r2SCAN+rVV10 predicts that InS (R3m, rhombohedral) has a ⟨q_Bader⟩(In) of 0.89 e and a ⟨q_Bader⟩(S) of -0.89 e.
HSE06+D3 predicts that Hf4BiN2 (R-3m) (remark: the magnetic order is undecided) has a largest atom-resolved magnetic moment of 0.12 μ_B and a saturation magnetic polarisation J_s of 0.10 T.